Computed values

r2SCAN gives Y2ThSi4 in Immm an occupation n_4d per Y atom of 2.2, an Y 4d-band center vs. EF (occupied states) of -2.27 eV, an occupation n_6d per Th atom of 2.9, a Th 6d-band center vs. EF (occupied states) of -3.02 eV, an occupation n_5f per Th atom of 0.6 and a Th 5f-band center vs. EF (occupied states) of -1.61 eV.

r2SCAN predicts that K4Mo3O7(O2)4·2H2O in P-1 has an occupation n_1s per H atom of 0.3 and a normalized first moment of the occupied H 1s projected density of states about the VBM of -7.44 eV.

r2SCAN gives Ga3Ir4MgSr2 in P-4m2 an occupation n_5d per Ir atom of 8.4, an Ir 5d-band center vs. EF (occupied states) of -2.05 eV, an occupation n_4s per Ga atom of 1.3, a Ga 4s-band center vs. EF (occupied states) of -6.78 eV, an occupation n_4p per Ga atom of 2.3 and a Ga 4p-band center vs. EF (occupied states) of -3.07 eV.

r2SCAN predicts that Cu2Na2TeSe in P-6m2 has an occupation n_4p per Se atom of 5.1 and a normalized first moment of the occupied Se 4p projected density of states about the VBM of -3.90 eV.

r²SCAN+rVV10 predicts that Ca3AuSn3Bi2 in P-62m has an occupation n_5d per Au atom of 9.6, an Au 5d-band center vs. EF (occupied states) of -5.25 eV, an occupation n_5s per Sn atom of 1.7, a Sn 5s-band center vs. EF (occupied states) of -7.03 eV, an occupation n_5p per Sn atom of 3.0 and a Sn 5p-band center vs. EF (occupied states) of -2.93 eV.

r2SCAN predicts that AlZn2Mo in P4/mmm has an occupation n_4d per Mo atom of 6.1, a Mo 4d-band center vs. EF (occupied states) of -2.57 eV, an occupation n_3d per Zn atom of 9.9, a Zn 3d-band center vs. EF (occupied states) of -7.98 eV, an occupation n_3p per Al atom of 2.7 and an Al 3p-band center vs. EF (occupied states) of -4.39 eV.

r²SCAN+rVV10 predicts that Tl2NbSCl5 in I4mm has an occupation n_3p per Cl atom of 5.4 and a normalized first moment of the occupied Cl 3p projected density of states about the VBM of -2.16 eV.

r²SCAN+rVV10 gives Y8SiP3Te4 in R-3m an occupation n_4d per Y atom of 2.1, an occupation n_3p per Si atom of 3.3, a Si 3p-band center vs. EF (occupied states) of -1.94 eV, an occupation n_3p per P atom of 4.0, a P 3p-band center vs. EF (occupied states) of -3.29 eV and an occupation n_5s per Te atom of 1.6.

r²SCAN+U predicts that BiMnFeCmO6 in P2_1 has an occupation n_2p per O atom of 5.0 and a normalized first moment of the occupied O 2p projected density of states about the VBM of -3.91 eV.

r²SCAN+rVV10 gives SnCeLi2Br8 in P-1 an occupation n_4p per Br atom of 5.4 and a normalized first moment of the occupied Br 4p projected density of states about the VBM of -2.18 eV.

r2SCAN predicts that PdCeSb2 in P4/nmm has an occupation n_5s per Sb atom of 1.6, a Sb 5s-band center vs. EF (occupied states) of -9.38 eV, an occupation n_5p per Sb atom of 3.4 and a Sb 5p-band center vs. EF (occupied states) of -2.80 eV.

r2SCAN gives Os2HoSi2 in I4/mmm an occupation n_5d per Ho atom of 2.1, a Ho 5d-band center vs. EF (occupied states) of -2.95 eV, an occupation n_5d per Os atom of 7.3, an Os 5d-band center vs. EF (occupied states) of -2.71 eV, an occupation n_3p per Si atom of 2.8 and a Si 3p-band center vs. EF (occupied states) of -4.04 eV.

r2SCAN gives Al7Y12Ge in I4/mcm an occupation n_4d per Y atom of 2.0, an Y 4d-band center vs. EF (occupied states) of -1.47 eV, an occupation n_3p per Al atom of 2.5, an Al 3p-band center vs. EF (occupied states) of -1.44 eV, an occupation n_4s per Ge atom of 1.4 and a Ge 4s-band center vs. EF (occupied states) of -8.48 eV.

r2SCAN gives Co2Sr3Ge7 in Cmmm an occupation n_3d per Co atom of 8.0, a Co 3d-band center vs. EF (occupied states) of -1.85 eV, an occupation n_4s per Ge atom of 1.6, a Ge 4s-band center vs. EF (occupied states) of -8.32 eV, an occupation n_4p per Ge atom of 2.9 and a Ge 4p-band center vs. EF (occupied states) of -2.60 eV.

r2SCAN gives Y5Rh2Bi in I4/mcm an occupation n_4d per Y atom of 2.0, an Y 4d-band center vs. EF (occupied states) of -1.96 eV, an occupation n_4d per Rh atom of 8.4, a Rh 4d-band center vs. EF (occupied states) of -2.52 eV, an occupation n_6s per Bi atom of 1.6 and a Bi 6s-band center vs. EF (occupied states) of -11.41 eV.

r2SCAN gives Nb2InC in R-3m an occupation n_4d per Nb atom of 4.1, a Nb 4d-band center vs. EF (occupied states) of -3.17 eV, an occupation n_5s per In atom of 1.1, an In 5s-band center vs. EF (occupied states) of -6.08 eV, an occupation n_5p per In atom of 2.2 and an In 5p-band center vs. EF (occupied states) of -3.33 eV.